{"formula": "AgMgZrF7", "sg": "P-1", "xc": "the learned potential PET-MAD, at its own relaxed structure and not DFT's", "volume, as a learned potential alone relaxes it [Å³ per atom]": 11.96, "formation energy, as a learned potential alone relaxes it [eV per atom]": -3.429, "energy above rivals, as a learned potential alone relaxes it [meV per atom]": 7}